Simulation summary

formula  space group  functional  result
WZrSe₅  I4mm  PBEsol  cell volume (Z = 2) 567.1 Å³
titanium(II) oxide (TiO)  Pm3̄m  r2SCAN+U  cell volume 68.40 Å³; number of formula units Z 3; volume per atom 11.40 Å³
Sn₃GeS₄Se₄  P3m1  PBE+D3(BJ)  cell volume 278.6 Å³; number of formula units Z 1
IrNiGe  Pmn21  PBEsol  cell volume 156.4 Å³; number of formula units Z 4
trigonal Se  P3121  r2SCAN+D3(BJ)  cell volume 81.02 Å³; number of atoms in the cell 3
LaHBr₂  P6₃/mmc  r2SCAN+rVV10  cell volume (Z = 2) 202.8 Å³
Rb₂KTeF  P4/mmm  r2SCAN  cell volume (5 atoms) 161.5 Å³; volume per atom 32.30 Å³
Ga7N2P3As2  Cm  SevenNet-0 (machine-learned potential)  cell volume 528.8 Å³; number of atoms in the cell 28